Computed values

We ran r²SCAN+rVV10 on Bi2Au3K2Fr (R-3m, #166) and found that its energy separation ΔE to the next valence band is 0.25 eV.